Simulation summary

Au1 Cu1 Hf1 in No. 107 | DFT-r2SCAN (remark: the magnetic order is undecided) | net magnetic moment per formula unit: 0.29 μB
Ag2 Rb2 Se4 U1 in No. 12 | r²SCAN+rVV10 | magnetic moment: 0.00 μB per formula unit
Ag1 Bi1 Cs2 F6 in No. 225 | DFT-r2SCAN | magnetic moment per formula unit: 0.00 μB
BaSnF4 in P4/nmm | r²SCAN+rVV10 | net magnetic moment per formula unit: 0.00 μB
C3 Nb1 Ti2 in No. 194 | DFT-r2SCAN | net moment: 0.00 μB/formula unit
Mn3 Pd1 Ti4 in No. 123 | BEEF-vdW | net magnetic moment: 0.39 μB/formula unit
Ca4Sb6O19 in I23 | DFT-r2SCAN | magnetic moment: 0.00 μB/formula unit
Bi4 Eu3 Li4 in No. 71 | r²SCAN+rVV10 | total spin moment: 20.67 μB per formula unit
FeNiZn2 in P4/mmm | DFT-HSE06 | magnetic moment: 2.60 μB per formula unit
Cr1 Ni6 Ti1 in No. 25 | DFT-HSE06 (remark: another spin order may be lower) | net moment per formula unit: 1.16 μB
Au1 Bi2 U1 in No. 129 | DFT-r2SCAN (remark: the magnetic order is undecided) | magnetic moment: 2.67 μB per formula unit
Zr4Nb8N3 in P4/mmm | DFT-r2SCAN | net moment: 0.00 μB per formula unit
TiMn2Ga5 in I4/mmm | DFT-r2SCAN | total magnetic moment: 5.97 μB per formula unit
Co8 Nb1 Y3 in No. 160 | DFT-r2SCAN | net moment: 7.60 μB per formula unit
O3 Sr1 Zn2 in No. 36 | DFT-r2SCAN | magnetic moment: 0.00 μB per formula unit
B4 Ca1 Mg6 Sc1 in No. 156 | DFT-r2SCAN | magnetic moment: 0.00 μB/formula unit
Li2ZnGe2Si2 in I-4 | DFT-r2SCAN | net magnetic moment per formula unit: 0.00 μB
AuMnO2 in C2/m | DFT-r2SCAN (remark: not the ground state) | total magnetic moment per formula unit: 4.0 μB
diantimony pentasulfide in No. 18 | r²SCAN+rVV10 | magnetic moment: 0.00 μB per formula unit
As1 Se4 Te1 in No. 12 | r²SCAN+D4 | magnetic moment: 0.00 μB per formula unit
C15 NdIr2 | DFT-PBEsol (remark: other calculations of this phase find no net moment) | net magnetic moment: 2.95 μB per formula unit
In1 O6 Sr2 Ta1 in No. 87 | DFT-r2SCAN | magnetic moment per formula unit: 0.00 μB
lanthanum mononitride in No. 62 | r²SCAN+rVV10 | total magnetic moment: 0.00 μB per formula unit
cinnabar-type mercury(II) selenide | r²SCAN+rVV10 | total magnetic moment: 0.00 μB/formula unit